Q: What does r2SCAN+U give for Cr(PO4)F [C2/c] (at T = 600 K)?
A: The κ_lat (a axis) is 3.4 W m-1 K-1, the lattice thermal conductivity along [010] is 3.3 W m-1 K-1 and the lattice thermal conductivity κl in the c direction is 4.2 W m-1 K-1.

Task: estimate the r²SCAN result for cubic gadolinium pyrogermanate (at T = 600 K).
Answer: κph 3.1 W m-1 K-1, kL (no isotope scattering) 3.2 W m-1 K-1, κ_lat (grain size 100 nm) 2.6 W m-1 K-1, lattice thermal diffusivity 0.94 mm²/s, constant-volume heat capacity 3.36 MJ/(m³ K) and anharmonic phonon linewidth as a percentage of phonon frequency (weighted by heat capacity) 5.1

Task: estimate the r2SCAN+U result for NiSnF6 [R-3] (at T = 600 K).
Answer: κ_lat (a axis) 3.0 W m-1 K-1, lattice thermal conductivity along [010] 3.0 W m-1 K-1 and lattice thermal conductivity κl in the c direction 4.4 W m-1 K-1

Q: What does r2SCAN+U give for Rb2Ni(H2P2O7)2·2H2O [P-1] (at 300 K)?
A: The lattice thermal conductivity along [010] is 1.0 W m-1 K-1.

Task: estimate the r2SCAN+U result for NiRuSbO6 [P-31c] (at T = 600 K).
Answer: κ_lat (a axis) 5.7 W m-1 K-1, lattice thermal conductivity along [010] 5.7 W m-1 K-1 and lattice thermal conductivity κl in the c direction 3.8 W m-1 K-1

Task: estimate the r²SCAN result for La2YScS6 [P21/c] (at T = 600 K).
Answer: κph 0.95 W m-1 K-1, kL (no isotope scattering) 0.95 W m-1 K-1, κ_lat (grain size 100 nm) 0.84 W m-1 K-1, lattice thermal diffusivity 0.57 mm²/s, constant-volume heat capacity 1.68 MJ/(m³ K) and anharmonic phonon linewidth as a percentage of phonon frequency (weighted by heat capacity) 5.7

Q: What does r2SCAN+U give for CoFeF4 [P21/c] (at T = 300 K)?
A: The κ_lat (a axis) is 8.6 W m-1 K-1, the lattice thermal conductivity along [010] is 7.5 W m-1 K-1 and the lattice thermal conductivity κl in the c direction is 8.7 W m-1 K-1.

Q: What does r2SCAN+U give for MgNiSi2O6 [C2/c] (at T = 600 K)?
A: The κph is 6.2 W m-1 K-1, the kL (no isotope scattering) is 6.3 W m-1 K-1, the κ_lat (grain size 100 nm) is 4.9 W m-1 K-1, the lattice thermal diffusivity is 1.7 mm²/s, the constant-volume heat capacity is 3.60 MJ/(m³ K) and the anharmonic phonon linewidth as a percentage of phonon frequency (weighted by heat capacity) is 2.3.